Computed values

Task: estimate the r2SCAN with HSE06 band edges result for a Ti interstitial in Mg6TiO8 (space group Fm-3m, no. 225) (at the chemical potential limit most favorable to the defect).
Answer: E_form at the VBM (q = +4) -15.15 eV and E_form at the VBM (q = +3) -11.43 eV

Task: estimate the r2SCAN+rVV10 with HSE06 band edges result for an As vacancy in GeAsSe (space group Pnna, no. 52) (at the chemical potential limit most favorable to the defect).
Answer: E_form at the VBM (q = +3) 1.46 eV, E_form at the VBM (q = +2) 1.34 eV, E_form at the VBM (q = +1) 1.45 eV, E_form at the VBM (q = 0) 2.14 eV, E_form at the VBM (q = -1) 3.01 eV and E_form at the VBM (q = -2) 5.02 eV

Q: What does r2SCAN with HSE06 band edges give for C on O's site in BaAl2(P2O7)2 (space group P-1) (site 2i at 0.23 0.64 0.98, in the growth that favours it most)?
A: The E_form at the VBM (q = +2) is -0.01 eV, the E_form at the VBM (q = +1) is 1.62 eV, the E_form at the VBM (q = 0) is 5.26 eV, the E_form at the VBM (q = -1) is 9.12 eV and the E_form at the VBM (q = -2) is 15.15 eV.

Task: estimate the r2SCAN with HSE06 band edges result for N replacing O in karrooite (magnesium dititanate) (at (0, 0.31, 0.06), Wyckoff 8f, defect E_form minimized over allowed chemical potentials).
Answer: E_form at the VBM (q = +3) -2.52 eV, E_form at the VBM (q = +2) -0.82 eV, E_form at the VBM (q = 0) 2.67 eV and E_form at the VBM (q = -1) 4.49 eV

Task: estimate the r2SCAN with HSE06 band edges result for Al vacancy in ZnInAlO4 (space group Cmcm) (in the growth that favours it most).
Answer: E_form at the VBM (q = +3) 3.25 eV, E_form at the VBM (q = +1) 3.61 eV and E_form at the VBM (q = -3) 8.80 eV

Q: What does r2SCAN+rVV10 with HSE06 band edges give for antisite La on the Sr sublattice in SrLaSbTe (space group R3m, no. 160) (at the chemical potential limit most favorable to the defect)?
A: The E_form at the VBM (q = +1) is -0.92 eV and the E_form at the VBM (q = 0) is -0.02 eV.

Task: estimate the r2SCAN with HSE06 band edges result for O replacing N in ordered In0.75Al0.25N (space group Cm, no. 8) (2a site at x = 0.43, y = 0, z = 0.1, in equilibrium with the competing phases the host would decompose into) (remark: further charges may be stable).
Answer: E_form at the VBM (q = +1) -1.24 eV

Task: estimate the r2SCAN with HSE06 band edges result for Cd replacing Ag in Sr2YAg5S6 (space group C2/m, no. 12) (4i site at (0.35, 0, 0.04), under the growth conditions most favorable for the defect).
Answer: E_form at the VBM (q = +1) -0.38 eV and E_form at the VBM (q = -1) 3.70 eV

Q: What does r2SCAN with HSE06 band edges give for O vacancy in Na4MgTeO6 (space group C2) (site 4c at 0.23 0.48 0.3, in the growth that favours it most) (remark: further charges may be stable)?
A: The E_form at the VBM (q = +2) is -3.08 eV, the E_form at the VBM (q = +1) is -1.12 eV and the E_form at the VBM (q = 0) is 1.35 eV.

Task: estimate the r2SCAN+rVV10 with HSE06 band edges result for Sn replacing As in Ge2SiAs3 (space group C2/m, no. 12) (4i site at (0.34, 0, 0.95), under the growth conditions most favorable for the defect).
Answer: E_form at the VBM (q = 0) 1.22 eV and E_form at the VBM (q = -1) 1.25 eV

Q: What does r2SCAN+rVV10 with HSE06 band edges give for Mg replacing Ga in chalcopyrite-ordered GaSb0.5As0.5 (at the chemical potential limit most favorable to the defect)?
A: The E_form at the VBM (q = 0) is 0.96 eV and the E_form at the VBM (q = -1) is 0.98 eV.

Task: estimate the r2SCAN with HSE06 band edges result for a Sb vacancy in BaSbO2Cl (space group Cmcm, no. 63) (at the chemical potential limit most favorable to the defect) (remark: further charges may be stable).
Answer: E_form at the VBM (q = -2) 7.15 eV and E_form at the VBM (q = -3) 9.54 eV